First-principles data

Q: What does r2SCAN+U give for a configurationally random alloy of LaFe0.25Ni0.75O3 in R-3c (remark: One of its two starts of the spins gave no result, and may have been far lower, so its energies are only upper limits)?
A: The energy of mixing is 1.7 meV/atom, the solid-solution interaction parameter W is 0.046 eV per shared site, the net spin magnetic moment per atom is 0.40 Bohr magnetons per atom, the density is 7.03 g cm⁻³ and the excess volume relative to Vegard's law is -0.1 %.

Task: estimate the DFT (r2SCAN) result for a random alloy of Fe0.5La0.5Pd3 in Pm-3m.
Answer: energy of mixing 53.1 meV/atom, solid-solution interaction parameter W 0.849 eV per shared site, net spin magnetic moment per atom 0.54 Bohr magnetons per atom, density 10.47 g cm⁻³ and excess volume relative to Vegard's law 0.9 %

Task: estimate the r2SCAN+rVV10 result for a configurationally random alloy of Bi2Te2Se0.133S0.867 in R-3m.
Answer: energy of mixing 0.9 meV/atom, solid-solution interaction parameter W 0.038 eV per shared site, density 7.38 g cm⁻³ and excess volume relative to Vegard's law -0.1 %

Q: What does r2SCAN+rVV10 give for a configurationally random alloy of SnTe0.1S0.9 in Pnma?
A: The energy of mixing is 13.4 meV/atom, the solid-solution interaction parameter W is 0.298 eV per shared site, the density is 5.22 g cm⁻³ and the excess volume relative to Vegard's law is 1.0 %.